Computed values

Within r2SCAN+U, V4O7F5 [P1, #1] is found to have an electron mass (along b) of 0.95 m_e and an electron mass (along a) of 15 m_e. Ba6PdPt2Ag [R3, #146] was studied in r2SCAN meta-GGA, where its elastic constant (C11) equals 34.1 GPa, its elastic constant (C12) equals 17.2 GPa, its elastic constant (C13) equals 18.3 GPa, its elastic constant (C33) equals 36.6 GPa, its elastic constant (C44) equals 12.0 GPa and its elastic constant (C14) equals -1.1 GPa.